Calculated properties

G0W0 from r2SCAN gives NaAsTe2 (space group C2) an electrons' onset of fast impact ionisation by G0W0 of 3.42 eV, a theoretical band gap by G0W0, as the ionisation rates use it of 1.06 eV, a holes' onset of fast impact ionisation by G0W0 of 2.6 eV and a lifetime of electrons 15 eV above the conduction bottom by G0W0 of 0.48 fs.

G0W0 from r2SCAN predicts that CdSiP2 chalcopyrite has an electrons' onset of fast impact ionisation by G0W0 of 5.25 eV, a theoretical band gap by G0W0, as the ionisation rates use it of 2.13 eV, a holes' onset of fast impact ionisation by G0W0 of 4.6 eV and a lifetime of electrons 15 eV above the conduction bottom by G0W0 of 0.50 fs. In experiments on it, the band gap is 2.2 eV (chalcopyrite, 0 K).